First-principles data

CuNbP2O8 in #11 by HSE06 hybrid DFT → theoretical bandgap energy 1.19 eV